Simulation summary

[DFT (LDA)] antimony trisulfide (P2_1/m): conventional cell volume = 238.5 Å³, number of formula units Z = 2, volume per atom = 23.85 Å³
[DFT-PBEsol] MgCuSTe (P4/mmm): cell volume = 77.41 Å³, number of atoms in the cell = 4